When Tb3CuSnS7 in P63 is calculated with r2SCAN, the CBM effective mass is 0.79 mₑ. We ran PBEsol on orthorhombic Bi2Cu2O4SSeTi in #63 (remark: doubtful: the gap is so narrow that the bands may be inverted) and found that its CBM effective mass is 1.86 mₑ. When triclinic CsMnO8Sn3 in #1 is calculated with r2SCAN+U, the CBM effective mass is 0.39 mₑ. When monoclinic PuRb2Te6U2 in #12 is calculated with r2SCAN+rVV10, the CBM effective mass is 2.60 mₑ.